Calculated properties

Sr₂Au₂Sn intermetallic (Immm, No. 71) | r2SCAN+rVV10 | bulk modulus 56 GPa